Computed values

At the DFT-r2SCAN level, orthorhombic Co5Ga7Sc (Imm2) shows a bulk modulus of 135 GPa.

According to DFT-r2SCAN, rhombohedral Au4CaMgSc2 (R-3m) has a shear modulus of 31.0 GPa, a Young's modulus of 81.5 GPa, a Poisson ratio of 0.31, a density of 9.84 g/cm³, a hydrostatic bulk modulus of 66.1 GPa and a universal anisotropy index of 1.3.

At the DFT-r2SCAN level, orthorhombic FeNi5V2 (Pbam) shows a magnetic moment of 0.03 μB per atom.

At the HISS level, rhombohedral CuFe2IO6 (R3) shows a volume of 11.6 Å³ per atom.

According to BLYP, trigonal H6KNaRbRh (P3m1) has a static dielectric constant of 6.5.

According to DFT-r2SCAN, Fe5IrPt4 (Pmmm) has a volume of 13.8 Å³ per atom.

At the DFT-r2SCAN level, half-Heusler AsHfRh (F-43m) shows a shear modulus of 61.4 GPa, a Young's modulus of 164 GPa, a Poisson ratio of 0.33, a density of 10.7 g/cm³, a hydrostatic bulk modulus of 165 GPa and a universal anisotropy index of 0.31.

According to r²SCAN+rVV10, triclinic C11H14N2OS (P-1) has an electrons per atom (filled shells, N 2p) of 3.6, a band centre from the valence band top (filled shells, N 2p) of -5.97 eV, an electrons per atom (filled shells, S 3p) of 4.4 and a band centre from the valence band top (filled shells, S 3p) of -1.15 eV.

According to r²SCAN with HSE06's shift, amorphous Sb24As21Ge16Se39 (remark: a learned potential made the glass) has a refractive index at 1550 nm of 3.647.

At the DFT-r2SCAN level, tetragonal Ag4AlGa3La2 (P-4m2) shows a quadrupole coupling size (Al) of 6.24 MHz and a highest NQR line (Al) of 1.87 MHz.

According to PET-OMat-S (machine-learned potential), monoclinic CoFeSi3Sn (C2) has a bulk modulus of 148 GPa.

At the r²SCAN with HSE06 band edges level, the Mo_i defect in rhombohedral O6Pb2TiZr (R3m) (remark: further charges may be stable) shows a transition level above valence band (+6/+5) of 1.72 eV, a transition level below conduction band (+6/+5) of 2.16 eV, a transition level above valence band (+5/+4) of 1.73 eV, a transition level below conduction band (+5/+4) of 2.16 eV, a transition level above valence band (+1/0) of 3.06 eV and a transition level below conduction band (+1/0) of 0.82 eV.

At the DFT-r2SCAN level, Nb5Ge3 (I4/mcm) shows a thermal pressure at 300 K (a) of 4.1 MPa/K, a thermal pressure at 300 K (b) of 4.1 MPa/K and a thermal pressure at 300 K (c) of 4.5 MPa/K.

According to DFT-r2SCAN, orthorhombic CuO4Ru(100) (Cmmm) has a work function of 6.78 eV.

According to DFT-r2SCAN, AgCuAl2 (I4/mmm) (on the lattice of AgCuZn2) has a density of states within about 0.2 eV of the Fermi level of 0.348 states/eV per atom, a mean Fermi velocity of 8.647 10⁵ m/s, a Drude plasma energy (mean over directions) of 7.962 eV, a Drude plasma energy (in the basal plane) of 7.721 eV, a Drude plasma energy (along c) of 8.424 eV and a resistivity times mean free path, ρλ (mean over directions) of 8.250 10⁻¹⁶ Ω m².

At the r²SCAN with HSE06 band edges level, O vacancy in Mg2Pt3O8 (C2/m) (site 4i at 0.1 0 0.36) (remark: further charges may be stable) shows a zero phonon line (hole capture at charge -1) of 2.19 eV, a relaxation energy (hole capture at charge -1) of 0.42 eV, a mean phonon energy (hole capture at charge -1) of 51 meV, a lower bound on the Huang Rhys factor (hole capture at charge -1) of 8.3, a classical barrier to nonradiative capture (hole capture at charge -1) of 1.88 eV and an emission peak if radiative (hole capture at charge -1) of 1.77 eV.